Computed values

With PBEsol+SOC, we obtain for trigonal CGd2N2O2 (P-3m1) a magnetic moment of 1.99 Bohr magnetons per atom.